r2SCAN+U run on monoclinic Sr2MnMoO6 finished: phonon contribution to the Helmholtz free energy (T = 50 K) = 56 meV per atom, phonon contribution to the Helmholtz free energy (T = 100 K) = 54 meV per atom, phonon contribution to the Helmholtz free energy (T = 200 K) = 42 meV per atom, phonon contribution to the Helmholtz free energy (T = 298 K) = 22 meV per atom, phonon contribution to the Helmholtz free energy (T = 600 K) = -77 meV per atom, phonon contribution to the Helmholtz free energy (T = 1000 K) = -266 meV per atom